DFT results

We ran r²SCAN+rVV10 on BiInTe2 (space group R-3m) and found that its unit cell volume (hexagonal axes, 12 atoms) is 393.6 Å³ and its volume per atom is 32.80 Å³.